## Cr3Mo3Si2 in No. 155
MACE-MPA-0 (machine-learned potential) results
cell volume V (hexagonal axes): 317.4 Å³
number of atoms in the cell: 24
volume per atom: 13.23 Å³

## SrMg2N2 in P-3m1
DFT-PBE results
volume of the unit cell (Z = 1): 73.33 Å³